Computed values

[r2SCAN] orthorhombic Re2YSiC in Cmcm: cell volume V = 310.0 Å³, number of formula units Z = 4